First-principles data

According to r²SCAN+U, the (010) surface of BaPr2NiO5 (Immm) (ending in 2 O over BaPr2NiO) (remark: 4f levels left out) has a tensile surface stress averaged over directions of 1.2 N/m. According to r2SCAN meta-GGA, a (130) slab of rubidium hydroxide (Cmc2_1) (terminated by RbH over O) has a tensile surface stress averaged over directions of 0.0 N/m. At the r2SCAN meta-GGA level, a (011) slab of Pr2Ni2Sn (Immm) (terminated by half a layer of Sn over PrNi) shows a tensile surface stress averaged over directions of 1.1 N/m. According to r2SCAN meta-GGA, a (201) slab of Ca2IrO4 (Cmmm) (terminated by O over Ca2IrO2) has a tensile surface stress averaged over directions of 1.0 N/m. According to r2SCAN meta-GGA, a (010) slab of CrSnO4 (Cmmm) (terminated by O over CrSnO2) has a tensile surface stress averaged over directions of 1.9 N/m. According to r2SCAN meta-GGA, the (001) surface of Co6Al5Si (Cmmm) (ending in half a plane of Al over 3 Co) has a tensile surface stress averaged over directions of 3.3 N/m. According to r2SCAN meta-GGA, a (110) slab of Hf2Pd2InBi (I-42d) (terminated by Hf2Pd2InBi over Hf2Pd2InBi) has a tensile surface stress averaged over directions of 1.3 N/m. At the r2SCAN meta-GGA level, a (10-10) slab of YZnGe (P6_3/mmc) (terminated by half a layer of Y over ZnGe) shows a tensile surface stress averaged over directions of 1.0 N/m. At the r2SCAN meta-GGA level, the (001) surface of NbPtGe (Pnma) (ending in Nb over Ge) shows a tensile surface stress averaged over directions of 4.0 N/m. According to r2SCAN meta-GGA, a (110) slab of Sc2FeRh5B2 (P4/mbm) (terminated by half a layer of Fe over ScRh2) has a tensile surface stress averaged over directions of 2.3 N/m. At the r2SCAN meta-GGA level, a (010) slab of Cd4OS3 (Pmn2_1) (terminated by Cd over S) shows a tensile surface stress averaged over directions of -0.7 N/m. At the r2SCAN meta-GGA level, a (010) slab of Co8Pt3 (C2/m) (terminated by Co8Pt3 over Co8Pt3) shows a tensile surface stress averaged over directions of 1.5 N/m. At the r2SCAN meta-GGA level, a (100) slab of β-gadolinium dihydride (terminated by half a layer of Gd over 2 H) shows a tensile surface stress averaged over directions of 0.2 N/m. At the r²SCAN+rVV10 level, a (10-10) slab of Pr2Co2I (P6_3/mmc) (terminated by half a layer of Pr over Co2I) shows a tensile surface stress averaged over directions of 0.5 N/m. At the r2SCAN meta-GGA level, a (001) slab of Er5Au2Sb (I4/mcm) (terminated by half a layer of Sb over 2 Er) shows a tensile surface stress averaged over directions of 0.1 N/m. According to r2SCAN meta-GGA, a (001) slab of TaV2O6 (P4_2/mnm) (terminated by VO2 over TaO2) has a tensile surface stress averaged over directions of 0.1 N/m. At the r2SCAN meta-GGA level, a (101) slab of BaPd2P2 (P4/mmm) (terminated by half a layer of Pd over P) shows a tensile surface stress averaged over directions of 0.9 N/m. At the r²SCAN+rVV10 level, the (110) surface of Ba6Sn2NF (Fm-3m) (ending in 2 Ba over Ba2Sn2NF) shows a tensile surface stress averaged over directions of 0.2 N/m. At the r2SCAN meta-GGA level, a (001) slab of Sc8RhPd2 (C2/m) (terminated by Sc over ScPd) shows a tensile surface stress averaged over directions of 1.0 N/m. At the r2SCAN meta-GGA level, the (100) surface of Zr2S (Pnnm) (ending in half a plane of S over Zr, S, Zr, Zr, Zr, ZrS, Zr, Zr, ZrS, Zr, Zr, Zr, S, Zr and 2 S) shows a tensile surface stress averaged over directions of 1.5 N/m. At the r2SCAN meta-GGA level, a (0001) slab of GaVO2 (R-3m) (terminated by half a layer of Ga over O) shows a tensile surface stress averaged over directions of -1.1 N/m. According to r2SCAN meta-GGA, a (20-5) slab of Gd8Sn3O8 (C2/m) (terminated by 2 O over O) has a tensile surface stress averaged over directions of 1.3 N/m. According to r2SCAN meta-GGA, a (001) slab of VMo2O6 (P4_2/mnm) (terminated by half a layer of VO2 over Mo) has a tensile surface stress averaged over directions of -0.3 N/m. At the r2SCAN meta-GGA level, the (100) surface of Zr2Au2In (P4/mbm) (ending in half a plane of In over Au) shows a tensile surface stress averaged over directions of 3.1 N/m. At the r2SCAN meta-GGA level, a (100) slab of SmIrSb (Pnma) (terminated by Sm over Sb) shows a tensile surface stress averaged over directions of 1.2 N/m. At the r²SCAN+rVV10 level, a (001) slab of La7GaBi2N2 (I4/mmm) (terminated by La over Bi) shows a tensile surface stress averaged over directions of 0.3 N/m. According to r2SCAN meta-GGA, a (101) slab of NdNi2As2 (I4/mmm) (terminated by As over Ni) has a tensile surface stress averaged over directions of 1.7 N/m. According to r2SCAN meta-GGA, the (010) surface of Y5Co5Ga (Cmcm) (ending in 3 Y over 2 Co) has a tensile surface stress averaged over directions of 1.7 N/m. At the r2SCAN meta-GGA level, the (001) surface of Mg5Zn2 (C2/c) (ending in Mg over Zn) shows a tensile surface stress averaged over directions of 0.1 N/m. According to r²SCAN+rVV10, a (001) slab of Rb2GeS3 (C2/m) (terminated by S over Rb) has a tensile surface stress averaged over directions of 0.3 N/m. According to r2SCAN meta-GGA, a (110) slab of Zr4CN (Imma) (terminated by Zr4CN over Zr4CN) has a tensile surface stress averaged over directions of 2.4 N/m. At the r²SCAN+rVV10 level, a (100) slab of Ag2HgSnSe4 (Pmn2_1) (terminated by AgSe over HgSnSe2) shows a tensile surface stress averaged over directions of 0.2 N/m.